DFT results

DFT (r2SCAN) gives monoclinic Hf-Rh-Ga compound Hf₂RhGa₃ [Cm, no. 8] a calculated band gap of 0.00 eV.